Calculated properties

r2SCAN run on ordered Cd0.625Hg0.375Te (P-4, No. 81), S_Te center (next to 2 Cd and 2 Hg), 6.25% S doping finished: calculated largest energy gap near the Fermi level = 0.475 eV, calculated electronic gap between occupied and empty levels = 0.475 eV